Calculations on orthorhombic HfTa2C (Cmmm) (44% unlike-species pairs, Cmmm ordering) with BEEF-vdW yield a mean density of states in a window of roughly ±0.4 eV centred on E_F of 0.514 states/eV per atom.